Y3IrIn in #69, 193Ir Mössbauer spectroscopy | DFT-r2SCAN | Ir isomer shift δ (vs. Ir metal) 1.99 mm/s
Ti2IrZn in #123, 193Ir Mössbauer spectroscopy | DFT-r2SCAN | Ir isomer shift δ (vs. Ir metal) 1.90 mm/s
YZrRuIr in F-43m, 193Ir Mössbauer spectrum | DFT-r2SCAN | Ir isomer shift δ (vs. Ir metal) 1.42 mm/s | nuclear quadrupole splitting of Ir 0.00 mm/s
MgRh4Ir in #12, 193Ir Mössbauer spectroscopy | DFT-r2SCAN | Ir isomer shift δ (vs. Ir metal) 0.65 mm/s